Task: estimate the DFT (r2SCAN) result for SnCaLi (P-6m2, hexagonal).
Answer: bulk resistivity at room temperature 54.0 uOhm cm